CsNaSb2Sn2 (No. 166)
functional: r2SCAN's bands fitted to HSE06's (with spin-orbit coupling)
E_g used (HSE06+SOC): 0.37 eV